Calculated properties

We ran r2SCAN+D3(BJ) on MoW3SSe7 (Cm, No. 8) and found that its mean distance from the Mo site to its 6 nearest neighbours is 2.525 Å.
We ran DFT (r2SCAN) on intermetallic ScMgAu6 (C2/m, No. 12) and found that its energy of formation is -0.53 eV per atom.
We ran r2SCAN+rVV10 on BaSrCdSbP (Cmc21) and found that its volume is 31.7 Å³ per atom.
When the strontium indium rhodium oxide Sr3InRhO6 (R-3c, No. 167) is calculated with r2SCAN shifted to the HSE06 gap, the onset of direct absorption at 1 per μm is 3.96 eV, the calculated onset above band gap is 0.64 eV, the onset of direct absorption at 10 per μm is 4.28 eV, the direct absorption at 589 nm is 0.00 per μm and the efficiency of an ideal solar cell 0.5 μm thick by direct absorption is 0.1 %.
When the lithium actinium cobalt oxide LiAc2CoO6 (I4/mmm, No. 139) is calculated with r2SCAN+U, the quadrupole coupling size (Co) is 169 MHz, the highest NQR line (Co) is 35.9 MHz, the field gradient Vzz (Ac) is -6.06 ×10²¹ V/m² and the field gradient's asymmetry (Ac) is 0.19.
When RbO2Cl (C2/c, No. 15) is calculated with DFT (PBEsol), the hole mass (harmonic mean over directions) is 3.854 m_e.
We ran DFT (r2SCAN) on the potassium yttrium magnesium selenide KYMg2Se4 (P-3m1, No. 164) and found that its density is 3.68 g/cm³, its energy above competing phases is 34 meV/atom and its cohesive energy is 4.05 eV/atom.
When Rh3SbTe5 (Pnma, No. 62) is calculated with r2SCAN+rVV10, the net moment is 0.00 μB per atom.
When the (101) surface of Cd16Be7RhO24 (P1) is calculated with DFT (r2SCAN) (remark: may be polar), the surface energy is 0.97 J/m².
We ran DFT (r2SCAN) on intermetallic CaAu11In (C2/m, No. 12) and found that its states at the Fermi level is 0.28 per eV per atom.
When BaMg4Ge2 (P42/mnm) is calculated with DFT (r2SCAN), the mean Bader charge (Ba) is 1.19 e, the mean Bader charge (Mg) is 1.13 e and the mean Bader charge (Ge) is -2.85 e.
When RbSc(SeO3)(SeO4) (R-3m, No. 166) is calculated with DFT (r2SCAN), the electron density of states mass is 2.6 m_e, the effective density of conduction states at 300 K is 1e+20 per cm³, the distance to the next conduction band is 0.08 eV, the hole mass is 10 m_e, the hole density of states mass is 15 m_e and the effective density of valence states at 300 K is 1.5e+21 per cm³.
We ran r2SCAN+rVV10 on CsTl2Fe3O6 (P21) and found that its bulk modulus is 37 GPa.
When intermetallic CrIr2Pd (R-3m, No. 166) is calculated with DFT (r2SCAN), the mean Bader charge (Cr) is 0.91 e, the mean Bader charge (Ir) is -0.45 e and the mean Bader charge (Pd) is -0.01 e.
We ran DFT (r2SCAN) on intermetallic Sc2RhGa (P4/mmm, No. 123) and found that its states at the Fermi level is 0.51 per eV per atom.
When the (11-1) surface plane of barium cobalt nitride BaCoN3 (C2/m, No. 12) (terminated by N over N and N, from the bulk band edges) is calculated with DFT (r2SCAN), the surface electron affinity is 2.68 eV.